Computed values

According to r²SCAN+rVV10, Hg3PuSe2Cl6 in C2/m, #12 has a cell volume V of 677.8 Å³, a number of formula units Z of 2 and a volume per atom of 28.24 Å³.
At the DFT-PBE level, Ga2Zr3N4 in R-3m, #166 shows a cell volume V (hexagonal axes) of 343.4 Å³ and a number of formula units Z of 3.
At the MACE-MPA-0 (machine-learned potential) level, barium zinc oxide in P3_121, #152 shows a unit cell volume of 211.7 Å³ and a number of formula units Z of 3.
According to DFT-PBEsol, TaCuTe2 in P2_1/m, #11 has a unit-cell volume (Z = 2) of 172.2 Å³ and a volume per atom of 21.53 Å³.
According to DFT (r2SCAN), Cs3Fe4(PO4)4 in P1, #1 has a unit cell volume (Z = 1) of 465.8 Å³.
At the r²SCAN+D4+SOC level, InCu2PSe4 in I-42m shows a unit cell volume of 377.6 Å³ and a number of atoms in the cell of 16.
At the DFT-PBE level, W3Mo2Si10 in C2/m, #12 shows a unit cell volume of 408.4 Å³ and a number of formula units Z of 2.
At the DFT (r2SCAN) level, BaAl4O7 in Pnma, #62 shows a volume of the conventional unit cell of 648.0 Å³, a number of atoms in the cell of 48 and a volume per atom of 13.50 Å³.
At the SevenNet-l3i5 (machine-learned potential) level, Sc2GeSe in C2/c shows a unit cell volume of 673.4 Å³ and a number of formula units Z of 8.
According to DFT-PBEsol, Ru2PtNi in P4/mmm, #123 has a volume of the conventional unit cell of 52.42 Å³, a number of formula units Z of 1 and a volume per atom of 13.11 Å³.
According to SOGGA, Pb2CdSnS4 in P2/m, #10 has a unit cell volume (Z = 1) of 185.9 Å³.
At the EAM (force field) level, NiAu4 in I4/m, #87 shows a unit-cell volume of 158.9 Å³ and a number of formula units Z of 2.
At the GFN1-xTB (tight binding) level, platinum shows a conventional cell volume of 69.23 Å³ and a number of atoms in the cell of 4.
According to PET-MAD-S 1.6 (machine-learned potential), ordered In0.8Ga0.2As in R3m, #160 has a unit cell volume (hexagonal axes) of 819.6 Å³ and a number of atoms in the cell of 30.
At the PET-OMat-S (machine-learned potential) level, ScTaFe2 in Fm-3m, #225 shows a unit cell volume (Z = 4) of 230.8 Å³ and a volume per atom of 14.43 Å³.
At the DFT (r2SCAN) level, Y3MgH8 in Pm-3m, #221 shows a cell volume of 132.6 Å³, a number of atoms in the cell of 12 and a volume per atom of 11.05 Å³.